Simulation summary

Ti3N (space group P6_322); DFT (r2SCAN); net magnetisation: 0.00 μB per formula unit
WCo (space group P-6m2); DFT (r2SCAN) (remark: another spin order may be lower); net magnetisation: 0.90 μB per formula unit